Computed values

| Formula | Symmetry | Method | Cell volume V [Å³] | Number of atoms in the cell | Volume per atom [Å³] |
|---|---|---|---|---|---|
| HgMgS<sub>2</sub> | C2/m, no. 12 | DFT-HSE06 | 186.0 | 8 | 23.25 |